According to SevenNet-l3i5 (machine-learned potential), CsRb$_3$K$_2$Br$_6$ (space group Cmmm) has a conventional cell volume (Z = 2) of 885.8 Å³.
According to DFT (PBEsol), Cd$_2$HgTe$_3$ (space group I-4m2) has a unit-cell volume of 412.3 Å³, a number of formula units Z of 2 and a volume per atom of 34.36 Å³.
At the PET-OMat-S+D3(BJ) (machine-learned potential) level, Cs2SeCl4Br2 (space group I4/mmm) shows a volume of the conventional unit cell of 581.8 Å³, a number of atoms in the cell of 18 and a volume per atom of 32.32 Å³.
At the r2SCAN+D3(BJ) level, Cu$_2$SnBr$_6$ (space group R-3) shows a unit cell volume (hexagonal axes, Z = 3) of 728.9 Å³ and a volume per atom of 27.00 Å³.
According to DFT (PBEsol), Ca2Rh (space group I4/mmm) has a cell volume V of 155.6 Å³, a number of atoms in the cell of 6 and a volume per atom of 25.94 Å³.
At the rev-vdW-DF2 level, InNH$_2$ (space group R3m) shows a cell volume (hexagonal axes, Z = 3) of 160.0 Å³ and a volume per atom of 13.33 Å³.
At the hybrid DFT (HSE06) level, Sr2PbSnO6 (space group P21/c) shows a unit-cell volume of 277.3 Å³, a number of formula units Z of 2 and a volume per atom of 13.87 Å³.
According to r2SCAN+D3(BJ)-ATM, Na$_2$YAgI$_5$Br (space group P1) has a unit-cell volume (Z = 1) of 366.9 Å³ and a volume per atom of 36.69 Å³.
At the DFT (r2SCAN) level, CaAl$_2$HfO$_6$ (space group P4/mmm) shows a unit cell volume of 96.74 Å³ and a number of formula units Z of 1.
According to DFT (r2SCAN), RbK2BO3 (space group Pmmn, orthorhombic) has a cell volume V of 381.6 Å³, a number of atoms in the cell of 14 and a volume per atom of 27.26 Å³.
According to r2SCAN+rVV10, C$_{23}$H$_{15}$NO (space group P-1) has a volume of the conventional unit cell of 733.6 Å³ and a number of formula units Z of 2.
At the DFT (PBEsol) level, InGaZnO4 (space group R3m) shows a cell volume (hexagonal axes) of 245.9 Å³, a number of atoms in the cell of 21 and a volume per atom of 11.71 Å³.
According to PET-OMat-S (machine-learned potential), Ti$_2$Pt$_2$NiCuAl$_2$ (space group P-4m2) has a unit cell volume (8 atoms) of 114.9 Å³.
According to r2SCAN+rVV10, cubic perovskite CaNbO3 (space group Pm-3m) has a unit cell volume (5 atoms) of 63.45 Å³.
At the vdW-DF2 level, Y$_6$WO$_{12}$ (space group R-3) shows a volume of the unit cell (hexagonal axes, Z = 3) of 819.6 Å³.
At the DFT (r2SCAN) level, Rh$_6$CuAg$_7$ (space group Amm2) shows a cell volume V (Z = 2) of 430.0 Å³ and a volume per atom of 15.36 Å³.